First-principles data

At the r2SCAN, against HSE06's band edges level, Ga on Ge's site in HgZnGe2O6 (space group C2/c) shows an acceptor energy level EA measured from the top of the valence band of 1.01 eV and a deepest defect transition level, from the nearer of the VBM and CBM of 1.01 eV. At the r²SCAN level, Ag₆F₄O (space group Cc) shows an out-of-plane hole effective mass (⊥ ab) of 1.1 m₀, an a-axis hole effective mass of 9.3 m₀ and a mh* (∥ b) of 9.9 m₀. At the r2SCAN+U+rVV10 level, CoO₇SeW (space group Pmn2₁) shows a volume per atom of 13 A^3/atom. At the r²SCAN level, MnNiP2 (space group Pmc21) shows an elastic shear modulus of 98.2 GPa, a Young's modulus of 218 GPa, a Poisson's ratio ν of 0.11, a theoretical density of 6.02 g/cm³, a B of 88.5 GPa and an elastic anisotropy index Aᵁ of 0.27. According to r²SCAN, AsLi₃Se₄ (space group Pmn2₁) has a distance to the convex hull of 15 meV/atom, a cohesive energy of 3.05 eV atom⁻¹ and a theoretical density of 3.55 g/cm³. According to r²SCAN, F₈HgRb₃Tl₃ (space group R3̄m) has a mh (∥ ab) of 8.7 m₀ and a hole mass parallel to the c-axis of 9.9 m₀. According to GGA-PBEsol, MgOs₂Ta (space group P4/mmm) has a C33 of 272.6 GPa, a C44 of 103.9 GPa, a Poisson's ratio νH in the Hill approximation of 0.286, a vL (polycrystal) of 4.688 km/s, a vt (polycrystal) of 2.565 km/s and a Debye temperature ΘD from the average sound velocity of 343.1 K. According to SevenNet-l3i5 (machine-learned potential), Co₂InTi (space group Fm3̄m) has a volume per atom of 14 A^3/atom. At the r²SCAN level, Ti2Ta2Co (space group I4/mmm) shows a hyperbolic spectral bandwidth Δ(ħω) of 0.00 eV and a mean imaginary part of the interband dielectric function from 800 to 2500 nm of 42. At the r2SCAN+rVV10 level, CrFr₄S₄ (space group P4₂/nmc) shows an EFG Vzz (Fr) of 13.5 ×10²¹ V/m², a η of the EFG at Fr of 0.49, an EFG Vzz (Cr) of 1.17 ×10²¹ V/m², a η of the EFG at Cr of 0.01, a Cr quadrupolar coupling constant CQ (absolute value) of 4.25 MHz and a highest-frequency Cr NQR line of 2.12 MHz. At the r²SCAN level, BaGaPO (space group P3m1) (at 600 K) shows a lattice contribution to the thermal conductivity of 2.4 W/(m K), a kL (no isotope scattering) of 2.4 W/(m K), a lattice contribution to the thermal conductivity with 100 nm grains of 1.9 W/(m K), a thermal diffusivity due to phonons of 1.3 mm²/s, a CV/V of 1.84 MJ/(m³ K) and a heat-capacity-weighted phonon–phonon linewidth in per cent of frequency of 5.0. At the HSE03+SOC level, Ca₂GaMg₃ (space group R3̄m) shows a density of states within about 0.4 eV of the Fermi energy of 0.541 states/eV per atom. According to r²SCAN, Sr4Bi2O (space group I4mm) has a high-frequency dielectric constant ε∞ (r2SCAN) of 8.09. According to r²SCAN, Ni₆Y₃Zn₅ (space group Immm) has an interband part of Im ε(ω) at a photon energy of 0.5 eV of 99, an interband part of Im ε(ω) at a photon energy of 0.75 eV of 54, an interband part of Im ε(ω) at a photon energy of 1 eV of 36, an interband part of Im ε(ω) at a photon energy of 1.25 eV of 29, an interband part of Im ε(ω) at a photon energy of 1.5 eV of 25 and an interband part of Im ε(ω) at a photon energy of 2 eV of 18. At the r2SCAN+rVV10 level, PbHoCuSe3 (space group Pnma) shows an enthalpy of formation of -1.2 eV atom⁻¹. At the r2SCAN+rVV10 with HSE06 band edges level, Fm-3m CaF2(111) on I4/mmm Bi2O2Se(112), fit 2 shows a VBO (CaF₂ − Bi₂O₂Se) of -4.63 eV and a CBO (CaF₂ − Bi₂O₂Se) of 3.91 eV.